Calculations on Co2AlGe [Fm-3m] with r²SCAN yield a unit cell volume of 184.0 Å³ and a number of atoms in the cell of 16.
Calculations on Ti$_{3}$Nb$_{3}$Sn$_{2}$ [R32] with r²SCAN yield a conventional cell volume (hexagonal axes, 24 atoms) of 439.4 Å³ and a volume per atom of 18.31 Å³.
With r²SCAN, we obtain for NbCoRh [Ima2] a cell volume of 169.1 Å³ and a number of atoms in the cell of 12.
Calculations on BaRh [Cmcm] with r²SCAN yield a volume of the unit cell of 243.4 Å³ and a number of atoms in the cell of 8.